Simulation summary

KNp(AsO₄)₂ in C2/m, no. 12 / r2SCAN / absolute value of the spin moment μ_S at the Np site (SOC included) 1.67 μB / spin contribution to the total magnetic moment with SOC 1.87 μB per formula unit
Li₂MnNpO₆ in R3, no. 146 / r2SCAN / absolute value of the spin moment μ_S at the Mn site (SOC included) 2.48 μB / absolute value of the spin moment μ_S at the Np site (SOC included) 1.00 μB / spin contribution to the total magnetic moment with SOC 3.94 μB per formula unit
KCa₂PuO₆ in R3, no. 146 / r2SCAN / absolute value of the spin moment μ_S at the Pu site (SOC included) 1.08 μB / spin contribution to the total magnetic moment with SOC 0.96 μB per formula unit
Ta₂CrRu₅B₂ in P4/mbm, no. 127 / r2SCAN / absolute value of the spin moment μ_S at the Cr site (SOC included) 2.11 μB / spin contribution to the total magnetic moment with SOC 1.66 μB per formula unit
K₅US₅ in C2/m, no. 12 / r²SCAN+rVV10 / absolute value of the spin moment μ_S at the U site (SOC included) 1.12 μB
Na₅PuO₆ in C2/m, no. 12 / r2SCAN / absolute value of the spin moment μ_S at the Pu site (SOC included) 1.09 μB / spin contribution to the total magnetic moment with SOC 0.97 μB per formula unit
ScMnSb2 in P4/nmm / r2SCAN / absolute value of the spin moment μ_S at the Mn site (SOC included) 4.11 μB
BaPdNpO₆ in P3̄1c, no. 163 / r2SCAN / absolute value of the spin moment μ_S at the Np site (SOC included) 0.95 μB / spin contribution to the total magnetic moment with SOC 0.94 μB per formula unit
U₂W₂C₃ in C2/m, no. 12 / r2SCAN / absolute value of the spin moment μ_S at the U site (SOC included) 1.23 μB
CrNiIr in Imm2, no. 44 / r2SCAN / absolute value of the spin moment μ_S at the Cr site (SOC included) 2.22 μB / absolute value of the spin moment μ_S at the Ni site (SOC included) 0.23 μB / absolute value of the spin moment μ_S at the Ir site (SOC included) 0.16 μB
La₂CrTaN₅ in P2₁, no. 4 / r2SCAN / absolute value of the spin moment μ_S at the Cr site (SOC included) 1.24 μB
PaOCl₂ in Pbam, no. 55 / r2SCAN / absolute value of the spin moment μ_S at the Pa site (SOC included) 0.72 μB
MnZrTe3 in P21/m / r²SCAN+rVV10 / absolute value of the spin moment μ_S at the Mn site (SOC included) 4.34 μB
CeCm5N6 in C2/m / r2SCAN / absolute value of the spin moment μ_S at the Ce site (SOC included) 0.19 μB / Cm spin moment magnitude (with SOC) 6.29 μB
SrAgCrTe₃ in P2₁/m, no. 11 / r²SCAN+rVV10 / absolute value of the spin moment μ_S at the Cr site (SOC included) 3.25 μB
Sr₃EuN₂I₂ in P3m1, no. 156 / r²SCAN+rVV10 / absolute value of the spin moment μ_S at the Eu site (SOC included) 6.66 μB / spin contribution to the total magnetic moment with SOC 6.98 μB per formula unit
UIClF in R3m, no. 160 / r²SCAN+rVV10 / absolute value of the spin moment μ_S at the U site (SOC included) 2.39 μB
CeTeI in Pmmn, no. 59 / r²SCAN+rVV10 / absolute value of the spin moment μ_S at the Ce site (SOC included) 1.03 μB
Ac₃CmZr₄O₁₄ in R3̄m, no. 166 / r2SCAN / Cm spin moment magnitude (with SOC) 6.13 μB / spin contribution to the total magnetic moment with SOC 6.83 μB per formula unit
K2UI5 in Pnma / r²SCAN+U / absolute value of the spin moment μ_S at the U site (SOC included) 2.77 μB / spin contribution to the total magnetic moment with SOC 2.90 μB per formula unit
Na2NiSnF8 in Cmmm / r²SCAN+U / absolute value of the spin moment μ_S at the Ni site (SOC included) 1.71 μB
MnTa₃S₈ in P6₃mc, no. 186 / r2SCAN / absolute value of the spin moment μ_S at the Mn site (SOC included) 4.05 μB / spin contribution to the total magnetic moment with SOC 4.78 μB per formula unit
HfVSe₄ in C2/m, no. 12 / r²SCAN+rVV10 / absolute value of the spin moment μ_S at the V site (SOC included) 1.40 μB / spin contribution to the total magnetic moment with SOC 1.16 μB per formula unit
FeIr₂ in C2/m, no. 12 / r2SCAN / absolute value of the spin moment μ_S at the Fe site (SOC included) 3.09 μB
NaTlFeBr₅ in C2/c, no. 15 / r²SCAN+U+rVV10 / absolute value of the spin moment μ_S at the Fe site (SOC included) 3.89 μB
Li2UV2S6 in C2/m / r2SCAN / absolute value of the spin moment μ_S at the U site (SOC included) 1.47 μB / absolute value of the spin moment μ_S at the V site (SOC included) 1.91 μB
Mn3TeS8 in R-3m / r²SCAN+rVV10 / absolute value of the spin moment μ_S at the Mn site (SOC included) 3.13 μB / spin contribution to the total magnetic moment with SOC 9.00 μB per formula unit
TiTaCrMn in F4̄3m, no. 216 / r2SCAN / absolute value of the spin moment μ_S at the Ti site (SOC included) 0.45 μB / absolute value of the spin moment μ_S at the Ta site (SOC included) 0.34 μB / absolute value of the spin moment μ_S at the Cr site (SOC included) 1.68 μB / absolute value of the spin moment μ_S at the Mn site (SOC included) 1.05 μB / spin contribution to the total magnetic moment with SOC 1.71 μB per formula unit
MnPt₃Zn in C2/c, no. 15 / r2SCAN / absolute value of the spin moment μ_S at the Mn site (SOC included) 3.94 μB
Fr₂NaEuBr₆ in Fm3̄m, no. 225 / r²SCAN+rVV10 / absolute value of the spin moment μ_S at the Eu site (SOC included) 6.20 μB
Ac₂BiNiO₆ in C2/m, no. 12 / r²SCAN+U / absolute value of the spin moment μ_S at the Ni site (SOC included) 1.59 μB / spin contribution to the total magnetic moment with SOC 1.16 μB per formula unit
BaYbMnSe₃ in Cmcm, no. 63 / r²SCAN+rVV10 / absolute value of the spin moment μ_S at the Mn site (SOC included) 4.04 μB